Compound; Space group; Method; Formation energy [eV/atom]
GdTcSi; #129; r2SCAN; -0.61